Calculated properties

Q: What does HSE06 give for NaInHfF6 (P312)?
A: The volume of the unit cell (9 atoms) is 172.3 Å³ and the volume per atom is 19.14 Å³.

Q: What does PBEsol give for In5P2As2Sb (Imm2)?
A: The volume of the unit cell is 563.6 Å³, the number of formula units Z is 2 and the volume per atom is 28.18 Å³.

Q: What does HSE06 give for Si5Ge4Sn (Imm2)?
A: The volume of the unit cell is 448.1 Å³ and the number of atoms in the cell is 20.

Q: What does PBE give for PdPt₄Ni₃ (P4mm)?
A: The volume of the unit cell (Z = 1) is 111.5 Å³ and the volume per atom is 13.93 Å³.